tetragonal Sc4Pd4SnPb (space group No. 83) | PET-OMat-S (machine-learned potential) | unit cell volume 196.7 Å³ | number of atoms in the cell 10
Cd5Se4Te (space group I-4m2) | PET-OMAD-S+D3(BJ) (machine-learned potential) | unit cell volume 566.8 Å³ | number of formula units Z 2